When columbite-type nickel(II) niobate is calculated with vdW-DF2 (remark: in its own antiferromagnetic order), the net moment per formula unit is 0.00 μB. We ran r2SCAN+rVV10 on AlYS₃ (space group Ama2) and found that its magnetic moment is 0.00 μB per formula unit.